Simulation summary

Q: What does PET-OMAD-S+D3(BJ) (machine-learned potential) give for a sheet of CdCl2 [P-4m2] (1 layer)?
A: The cleavage energy is 0.24 J/m2.

Task: estimate the PBE+D3(BJ) result for an isolated sheet of CuSnO2 [P4mm] (4 layers thick) (remark: doubtful).
Answer: cleavage energy 0.45 J/m2

Task: estimate the SevenNet-0+D3(BJ) (machine-learned potential) result for an isolated sheet of Bi2MnTe4 [R-3m] (1 monolayer).
Answer: cleavage energy 0.43 J/m2

Q: What does LDA give for an isolated sheet of 1T-stannic selenide (2 layers thick)?
A: The cleavage energy is 0.21 J/m2.

Q: What does PBE+D3(BJ) give for an isolated sheet of MoSSe [P3m1] (4 layers thick)?
A: The cleavage energy is 0.56 J/m2.

Q: What does PBE+D3(BJ) give for an isolated sheet of β-gallium monoselenide [P63/mmc] (2 layers thick)?
A: The cleavage energy is 0.30 J/m2.

Q: What does MACE-MPA-0+D3(BJ) (machine-learned potential) give for an isolated sheet of diantimony trisulfide (Sb2S3) [R-3m] (1 monolayer)?
A: The cleavage energy is 0.32 J/m2.

Q: What does PET-OMat-S+D3(BJ) (machine-learned potential) give for an isolated sheet of WSSe [P-3m1] (4 layers thick)?
A: The cleavage energy is 0.55 J/m2.

Q: What does rVV10 give for an isolated sheet of orthorhombic germanium(II) sulfide [Pnma] (4 layers thick)?
A: The cleavage energy is 0.52 J/m2.

Q: What does PBE+D3(BJ) give for an isolated sheet of indium(II) selenide (InSe) [R3m] (2 layers thick)?
A: The cleavage energy is 0.32 J/m2.

Task: estimate the rev-vdW-DF2 result for a sheet of MgGeSi2O6 [R3] (2 layers).
Answer: cleavage energy 0.40 J/m2

Task: estimate the r²SCAN+D3(BJ) result for an isolated sheet of CdI2-type magnesium diiodide (1 monolayer).
Answer: cleavage energy 0.19 J/m2